DFT results

With LDA, we obtain for Hf₂Zr₂S₅Te₃ [Pm] a density of states N(E) averaged over approximately EF ± 0.4 eV of 0.208 states/eV per atom.